We ran r2SCAN+rVV10 shifted to the HSE06 gap on SnRbAs in P63mc and found that its calculated E_onset − Eg is 0.19 eV, its optical absorption edge at 10 μm⁻¹ (direct transitions only) is 2.13 eV, its direct absorption coefficient at 589 nm is 9.8 per μm and its ideal solar cell efficiency for a 0.5 μm thick absorber with direct absorption only is 20.4 %.

We ran r2SCAN shifted to the HSE06 gap on Nb2O3 in R-3 and found that its calculated E_onset − Eg is 0.13 eV, its optical absorption edge at 10 μm⁻¹ (direct transitions only) is 0.77 eV, its direct absorption coefficient at 589 nm is 22 per μm and its ideal solar cell efficiency for a 0.5 μm thick absorber with direct absorption only is 13.2 %.

We ran r2SCAN shifted to the HSE06 gap on Rb2ThRe2N6 in C2/m and found that its calculated E_onset − Eg is 0.75 eV, its optical absorption edge at 10 μm⁻¹ (direct transitions only) is 3.26 eV, its direct absorption coefficient at 589 nm is 0.00 per μm and its ideal solar cell efficiency for a 0.5 μm thick absorber with direct absorption only is 4.9 %.

When Zr3Cu2Tl2S8 in C2/m is calculated with r2SCAN shifted to the HSE06 gap, the calculated E_onset − Eg is 0.17 eV, the optical absorption edge at 10 μm⁻¹ (direct transitions only) is 2.70 eV, the direct absorption coefficient at 589 nm is 4.2 per μm and the ideal solar cell efficiency for a 0.5 μm thick absorber with direct absorption only is 23.1 %.